Simulation summary

1. hexagonal Ga$_2$Ag$_3$Dy in P6/mmm: r2SCAN volume of the unit cell 117.9 Å³, number of formula units Z 1
2. CuY in Pm-3m: PET-OMAD-S (machine-learned potential) cell volume 40.14 Å³, number of formula units Z 1
3. orthorhombic In$_3$Rh in Pnma: r2SCAN volume of the conventional unit cell 331.0 Å³, number of formula units Z 4, volume per atom 20.69 Å³
4. Ni5PbSi in P4/mmm: PBEsol volume of the unit cell (Z = 1) 88.79 Å³